DFT results

At the r2SCAN+rVV10 level, Ba2MgIn2Sb4 (C2/m) shows a unscreened plasma energy of free electrons of 3.74 eV, a least unscreened plasma energy over polarisations of 0.94 eV, a lowest plasmon of 11.86 eV, a sunlight absorbed by an opaque piece of 55 %, a daylight through a 10 nm film of 27 % and a width of hyperbolic range of 0.76 eV. At the r²SCAN level, GdMgAg (P6̄2m) shows a states at the Fermi level of 0.64 per eV per atom. At the r2SCAN with HSE06 band edges level, antisite Sn on the Zn sublattice (Sn_Zn) in inverse spinel Zn₂SnO₄ (Imma) (Wyckoff 4c, x = 0.25, y = 0.25, z = 0.25) (remark: further charges may be stable) shows a transition level above valence band (+2/+1) of 2.71 eV, a transition level below conduction band (+2/+1) of 0.11 eV, a transition level above valence band (+1/0) of 2.79 eV and a transition level below conduction band (+1/0) of 0.03 eV. According to HSE06, NaBO2 (Cmc21) (+3% uniaxial strain along [010], other dimensions held) has a computed smallest direct gap of 5.878 eV, an energy relative to the unstrained cell of 3.789 meV/atom and a uniaxial stress, positive in tension of 3.011 GPa.